## monoclinic Ge$_2$STe (Cm, no. 8), +1.5% biaxial strain in the (100) plane, other dimensions held
PBEsol results
calculated direct band gap: 0.438 eV

## tetragonal BeZnSn$_2$As$_4$ (I$\bar{4}$, no. 82)
HSE06 results
calculated direct band gap: 1.150 eV
directional harmonic mean hole mass ⟨1/m$_h$*⟩⁻¹: 0.150 m0